DFT results

Within r2SCAN, Li₄InOsO₆ [C2, no. 5] is found to have a hole effective mass along the b axis of 3.5 mₑ, a hole effective mass at 19° from the a axis of 7.8 mₑ and a hole eff. mass (19° from ab-plane normal) of 17 mₑ.
Within r²SCAN with HSE06 band edges, Sn on Si's site in 3C-SiC [F-43m] (in the growth that favours it most) is found to have a defect formation energy ΔHD,q (q = 0, EF = EV) of 2.47 eV.
CdPbO₂ [Pmm2, no. 25] (under 8 GPa) was studied in HISS, where its theoretical direct gap Eg,dir equals 2.768 eV.
P-type carriers in Sr₄Bi₂S [Cmce, no. 64] was studied in r²SCAN + spin-orbit coupling (remark: The undoped crystal's own electrons and holes change the coefficient by 10 μV/K or more up to 10¹⁸ per cm³ at 900 K, and the second set's often at heavier doping and lower temperature too. Those values hang on the gap, and on giving electrons and holes the same relaxation time. r2SCAN usually makes a gap too narrow. HSE06 gives these bands a gap of 0.62 eV), where its S (900 K, doping 1e+18 cm⁻³) equals 161 μV K⁻¹, its S (900 K, doping 1e+19 cm⁻³) equals 392 μV K⁻¹, its S (900 K, doping 1e+20 cm⁻³) equals 222 μV K⁻¹ and its S (900 K, doping 1e+21 cm⁻³) equals 80 μV K⁻¹.
Sr₂MgWN₄ [Pmmn, no. 59] was studied in r2SCAN (remark: has imaginary modes; without LO-TO splitting), where its highest-frequency Γ mode without LO–TO splitting equals 958 cm⁻¹.
Within r2SCAN, LiGaCl₃ [Pnma, no. 62] is found to have an EFG tensor eigenvalue Vzz for Li of -0.029 ×10²¹ V/m², a quadrupole asymmetry parameter for lithium of 0.27, a magnitude of CQ(Li) of 0.028 MHz and a highest pure quadrupole resonance frequency of lithium of 0.014 MHz.
InGa₃Al₂P₆ [C2, no. 5] was studied in HSE06, where its theoretical maximum bandgap in the neighbourhood of the Fermi energy equals 2.253 eV and its theoretical energy separation between the highest filled and lowest empty states equals 2.253 eV.
HoFe₂B₂ [I4/mmm, no. 139] was studied in r2SCAN, where its absorption cross section per particle volume (C_abs/V) for a small sphere immersed in water, 400 to 700 nm equals 15 μm²/μm³ and its absorption cross section per particle volume (C_abs/V) for a small sphere immersed in water, 700 to 1350 nm equals 5.8 μm²/μm³.
Ag2CuPO4 [P1] was studied in r2SCAN, where its bulk modulus equals 79 GPa.
A F atom occupying a S lattice site in stannite-type copper zinc silicon sulfide (at the allowed chemical potentials that minimize its formation energy) was studied in r²SCAN with HSE06 band edges, where its defect formation energy ΔHD,q (q = +1, EF = EV) equals 0.54 eV, its defect formation energy ΔHD,q (q = -1, EF = EV) equals 4.01 eV, its defect formation energy ΔHD,q (q = -2, EF = EV) equals 7.04 eV and its defect formation energy ΔHD,q (q = -3, EF = EV) equals 9.66 eV.
Sr₃Ag₂Sn [Cmmm, no. 65] was studied in r2SCAN, where its per-atom electron population of the occupied Ag(4d) states equals 9.9, its occupied Ag 4d band centre relative to EF equals -4.88 eV, its per-atom electron population of the occupied Sn(5s) states equals 1.8, its occupied Sn 5s band centre relative to EF equals -6.98 eV, its per-atom electron population of the occupied Sn(5p) states equals 3.9 and its occupied Sn 5p band centre relative to EF equals -1.48 eV.
Within r2SCAN, Ba on Sr's site in amorphous SrTiO3 (mean over sites) (remark: the same calculation in HSE06 failed its lab check; a learned potential made the glass) is found to have a donor level (1+/0) above Ev of 0.10 eV and an acceptor ionization energy (0/1-) of 3.40 eV.
Within HSE06, O on Cl's site in Na3OCl [Pm-3m] is found to have an acceptor ionization energy (0/1-) of 1.43 eV and an acceptor level (0/1-) below Ec of 2.15 eV.
Within r²SCAN+rVV10, HfSeS [P21/m] is found to have a √⟨u_a²⟩ of Hf at 298 K of 0.080 Å, an rms displacement of Hf along the b axis at 298 K of 0.077 Å, a r.m.s. amplitude of thermal vibration of Hf along the c-axis at T = 298 K of 0.114 Å, a √⟨u_a²⟩ of Se at 298 K of 0.088 Å, an rms displacement of Se along the b axis at 298 K of 0.083 Å and a r.m.s. amplitude of thermal vibration of Se along the c-axis at T = 298 K of 0.091 Å.
BaMnFeF₇ [C2/c, no. 15] was studied in r²SCAN+U, where its EFG tensor eigenvalue Vzz for Ba equals 4.00 ×10²¹ V/m², its quadrupole asymmetry parameter for barium equals 0.35, its magnitude of CQ(Ba) equals 22.8 MHz, its highest pure quadrupole resonance frequency of barium equals 11.6 MHz, its EFG tensor eigenvalue Vzz for Fe equals -2.10 ×10²¹ V/m² and its quadrupole asymmetry parameter for iron equals 0.87.
Within r2SCAN, bismite (bismuth trioxide) (evaluated at temperature T = 300 K) is found to have a phonon thermal conductivity of 1.8 W/mK, a kL (no isotope scattering) of 1.8 W/mK, a κph with boundary scattering for 100 nm grains of 1.5 W/mK, a lattice thermal diffusivity (D_lat) of 0.86 mm²/s, a constant-volume heat capacity of 2.14 MJ/(m³ K) and a Cv-weighted anharmonic phonon linewidth as % of frequency of 4.3.
Within vdW-DF-C09, PdSi₂ [Fm3̄m, no. 225] is found to have an average volume per atom of 16 Å³ per atom.
Within r²SCAN+D3(BJ)-ATM+SOC, La₂Pd₂GeAs [P6̄m2, no. 187] is found to have an average volume per atom of 23 Å³ per atom.
Within r2SCAN, CePu₂O₆ [P3̄m1, no. 164] is found to have a Pu-site μ_spin magnitude (incl. SOC) of 3.51 Bohr magnetons and a net spin magnetic moment including spin–orbit interaction of 7.68 μB per formula unit.
C3H3F3LiNO3S [P21/c] was studied in r²SCAN+rVV10, where its C11 equals 22.7 GPa, its C12 equals 9.5 GPa, its C13 equals 11.0 GPa, its C22 equals 18.2 GPa, its C23 equals 6.1 GPa and its C33 equals 23.6 GPa.
Within SCAN, Rb₂AgIrCl₆ [P3̄m1, no. 164] is found to have a me* of 1.33 mₑ.
Within r²SCAN and HSE06, Sr6MgRu2O12 [C2/m] is found to have an optical permittivity ε_opt of 4.65, a vibrational part of the static dielectric constant of 14.1, a refractive index (RI) of 2.16, a birefringence Δn of 0.112, a sub-gap reflectivity R of 0.134 and an electronic contribution to the polarizability of 37.8 Å³ per formula unit.
In₃Ga₄Sb₃As₄ [R3m, no. 160] (under 4.5 GPa) was studied in PBEsol, where its average volume per atom equals 26 Å³ per atom.
Within PBEsol+DMFT, Mo₆As₅P [P6̄2m, no. 189] is found to have a highest long-lived on-site d-electron moment in the paramagnetic (PM) phase of 0.076 Bohr magnetons, an instantaneous d-shell moment (maximum over sites) of 1.744 Bohr magnetons and a m*/m_band of 1.107.
C15H14N2O5W [P21] was studied in r²SCAN+rVV10, where its theoretical lowest direct bandgap equals 2.71 eV and its theoretical SOC-corrected band gap equals 2.65 eV.
Within r2SCAN, CaLa₂MgFe [P4/mmm, no. 123] (remark: With all its spins parallel, the crystal lies 14 meV per spin above this order in r2SCAN, which is far less than in the model. So its spins don't follow the model, and none of these values can be relied on) is found to have an AFM–PM transition temperature TN of 257 K, a molecular-field ordering temperature of 326 K, a Weiss temperature θW of 33 K, an energy span of the magnon dispersion of 191 meV, a fastest spin-wave speed of 87 km s⁻¹ and a slowest magnon speed of 56 km s⁻¹.
Within r²SCAN+rVV10, 97.4SiO₂·2.6P₂O₅ glass (remark: a learned potential made the glass; this method failed its lab check; its conductivities tend to be low) is found to have an Allen–Feldman (AF) thermal conductivity at T = 300 K of 0.898 W/mK and a thermal diffusivity D at T = 300 K of 0.549 mm²/s.
As on Se's site in FeSe2 [Pa-3] was studied in r²SCAN with HSE06 band edges, where its acceptor ionization energy (0/1-) equals 1.48 eV and its acceptor level (0/1-) below Ec equals 0.10 eV.
Hf3Ta2NbN6 [P3m1] was studied in SevenNet-l3i5 (machine-learned potential), where its ΔEf equals -1.4 eV atom⁻¹.
RbKV₂Br₈ [R3̄, no. 148] was studied in r²SCAN+U+rVV10, where its effective DOS Nv (T = 300 K) equals 6.8e+20 cm⁻³, its E(VB) − E(VB−1) in the spin channel of the valence-band maximum equals 0.00 eV and its energy offset to the valence-band maximum of the other spin channel equals 1.13 eV.
Within r²SCAN+rVV10, a film of Ir (110) on CdCl₂ (0001) is found to have a shortest interfacial contact distance of 2.58 Å and an interface dipole potential of 0.913 eV.
Within r²SCAN+rVV10, NbBeBi [Cmcm, no. 63] is found to have an average interband ε₂ between 800 and 2500 nm of 24.